First-principles data

compound & space group & functional & result \\
\hline
Co₆MgP₄ & P6̄m2 & LAK & cell volume V 125.4 Å³; number of atoms in the cell 11 \\
AlIn₄CuTe₈ & P4̄2m & HSE06 & volume of the unit cell (14 atoms) 481.4 Å³ \\
MgPb₂F₆ & I4/mmm & r2SCAN & volume of the unit cell (Z = 2) 241.6 Å³ \\
orthorhombic elemental iodine & - & optB88-vdW & volume of the conventional unit cell 330.1 Å³; number of atoms in the cell 8 \\
VThB₄ & Cmmm & r2SCAN & cell volume 264.7 Å³; number of atoms in the cell 24 \\
Lu4Te5 & I4/m & r2SCAN & cell volume V 538.4 Å³; number of atoms in the cell 18 \\
Ga₄P₂AsSb & R3m & PBEsol & unit-cell volume (hexagonal axes) 546.1 Å³; number of formula units Z 3; volume per atom 22.75 Å³ \\
PdSrAs & P6₃/mmc & r²SCAN+rVV10 & unit cell volume (Z = 2) 140.2 Å³; volume per atom 23.36 Å³ \\
ReO3-type tungstia & - & r²SCAN+SOC & cell volume 54.65 Å³; number of atoms in the cell 4 \\
KCs₅AsI₃ & P3m1 & r2SCAN & volume of the conventional unit cell 625.5 Å³; number of atoms in the cell 10 \\
stannite Cu2CdSiTe4 & I-42m & r2SCAN & unit cell volume (16 atoms) 448.2 Å³ \\
Ru2Si3 & P-3m1 & r2SCAN & volume of the conventional unit cell (Z = 1) 69.97 Å³ \\